GaAl4P5 in Imm2, #44, point defect Al_i, defect formation energy minimized over growth conditions | r²SCAN with HSE06 band edges (remark: further charges may be stable) | E_f(q = +3, EF = E_VBM): -0.06 eV | E_f(q = +2, EF = E_VBM): 1.20 eV
Mg5Au4Ga4 in I4/m, #87 | r²SCAN | absorption cross section per unit volume of a small sphere in water from 400 to 700 nm: 9.3 μm²/μm³ | absorption cross section per unit volume of a small sphere in water from 700 to 1350 nm: 2.2 μm²/μm³
ZrCoSi2 in R-3m, #166 | HSEsol | B0: 188 GPa
Nb4SiC2P in P-6m2 | BEEF-vdW | average volume per atom: 13.8 A^3/atom
(110)-oriented calcium pyroniobate surface in Cmc2_1, #36, outermost layer O, subsurface Nb and O | r²SCAN | Δz of surface O (positive away from the slab center): 0.16 angstrom
YHfRu2 in P4/mmm, #123 | r²SCAN | perceptual lightness L*: 74 | colour parameter a*: 1 | CIELAB yellow-blue coordinate b*: 8 | CIELAB chroma C*: 8
SnGe3Te4 in Pmn2_1, #31, electron carriers | r²SCAN with spin–orbit coupling (remark: The undoped crystal's own electrons and holes change the coefficient by 10 μV/K or more up to 10¹⁸ per cm³ at 600 K and up to 10¹⁹ at 900 K, and the second set's often at heavier doping and lower temperature too. Those values, of which some even have their sign reversed, hang on the gap, and on giving electrons and holes the same relaxation time. r2SCAN usually makes a gap too narrow. HSE06 gives these bands a gap of 0.64 eV) | peak relaxation-time-normalized power factor at 300 K with S at least 100 μV K⁻¹ in absolute value: 25 ×10¹⁰ W/(m K² s)
ZrPtO4 in I4_1md, #109 | LDA | mh* (harmonic average over directions): 1.503 m₀
Li2CdSn in Fm-3m, #225 | PBEsol with spin–orbit coupling | relative increase in electrical resistivity with temperature at 300 K: 0.35 % per K | electrical resistivity at 77 K: 4.3 μΩ-cm | ρ_wire (8 nm, 300 K, best of three axes): 30 μΩ-cm | electronic mean free path λ at T = 300 K weighted by contribution to the current: 6.7 nm | Drude relaxation time at 300 K: 5.9 fs | electronic thermal conductivity from the Wiedemann–Franz law at 300 K: 37 W m-1 K-1
Rh2GaAl in Pmma | r²SCAN | average volume per atom: 13.4 A^3/atom
Y2CuAu4Al3 in P-4m2, #115 | r²SCAN | ΔEf: -0.67 eV atom⁻¹
NiSi/diamond(110) interface | r²SCAN with HSE06 band edges (remark: this method failed its lab check) | barrier height ΦBn: 4.39 eV | barrier height ΦBp: 0.90 eV